Within PBEsol, GdZnAsO (space group P4/nmm) is found to have a formation energy of -1.87 eV/atom.
SrRu2O6 (space group P-31m) (+0.75% biaxial strain in the (11-20) plane) was studied in PET-OMAD-S+D3(BJ) (machine-learned potential), where its strain-induced change in total energy equals 0.462 meV per atom and its direction-averaged in-plane stress σ_ip (positive for tension) equals 0.796 GPa.
lanthanum orthophosphate (space group Pnma) was studied in r2SCAN shifted to the HSE06 gap, where its photon energy hν at the 1 per micron onset of direct absorption equals 6.91 eV, its computed absorption onset relative to the band gap equals 0.22 eV, its photon energy hν at the 10 per micron onset of direct absorption equals 7.16 eV, its linear absorption coefficient (direct transitions, 589 nm) equals 0.00 per μm and its maximum theoretical PV efficiency for a 0.5-micrometer-thick absorber (direct absorption only) equals 0.0 %.
Within r2SCAN+rVV10, Im-3m Na(110) on R-3m RbDyO2(0001) is found to have a shortest film–substrate distance of 4.41 Å and a potential step due to the interface dipole of 1.42 eV.
Within r2SCAN+rVV10, C17H16N2 (space group I41) is found to have an energy above hull (E_hull) of 173 meV per atom, a cohesive energy per atom of 5.09 eV/atom and a calculated density of 1.18 g cm⁻³.
Within r²SCAN, Ba2RhPtGe (space group P4/nmm) is found to have a real part of the dielectric constant at a wavelength of 633 nm of 5.5 and an imaginary part of the relative permittivity at 633 nm of 10.
CePtSb (space group F-43m) was studied in r2SCAN+rVV10, where its net magnetic moment μ equals 0.33 μB/atom.
Within r²SCAN, Nb4C2AsP (space group P-6m2) is found to have a main component V_zz of the EFG tensor at P of -1.44 ×10²¹ V/m² and an asymmetry parameter η of the P EFG tensor of 0.00.
Within r2SCAN + spin-orbit coupling, conduction electrons in BaSn2S3 (space group P21/m) is found to have an absolute Seebeck coefficient S(T = 300 K) at doping level N = 1e+18 cm⁻³ of -519 uV/K, an absolute Seebeck coefficient S(T = 300 K) at doping level N = 1e+19 cm⁻³ of -321 uV/K and an absolute Seebeck coefficient S(T = 300 K) at doping level N = 1e+20 cm⁻³ of -128 uV/K.
Within r2SCAN+U, YbU(PO4)2 (space group C2) is found to have a V/N of 12.6 Å³ per atom.
Within PBEsol, lead metavanadate (space group P-31m) is found to have an elastic modulus C33 of 113.1 GPa, an elastic modulus C44 of 37.92 GPa, a Poisson's ratio ν_H in the Hill approximation of 0.336, an aggregate compressional wave velocity V_P of 5.122 km s⁻¹, a transverse wave speed c_T in a polycrystalline solid of 2.544 km s⁻¹ and an elastic-constant Debye temperature T_D of 366.4 K.
TaGeBi (space group P4/nmm) (on the lattice of TaGeSb) was studied in LDA, where its density of states N(E) averaged over approximately E_F ± 0.2 eV equals 0.306 states/eV per atom.
Within PET-OMAD-S (machine-learned potential), Sr2HgAsSb (space group Cmc21) (+0.5% biaxial strain in the (001) plane) is found to have a V/N of 30.3 Å³ per atom.
Ag5(PO4)F2 (space group Amm2) was studied in r²SCAN (remark: elastically unstable), where its calculated density equals 6.71 g cm⁻³.
Ni9Ge (space group P4/mmm) was studied in PBEsol, where its V/N equals 10.7 Å³ per atom.
Zr6TiIn (space group P4/mmm) was studied in r²SCAN, where its Zr–Ti nearest-neighbor distance equals 3.13 Å, its closest Zr–Zr contact distance equals 3.13 Å and its Zr–In nearest-neighbor distance equals 3.14 Å.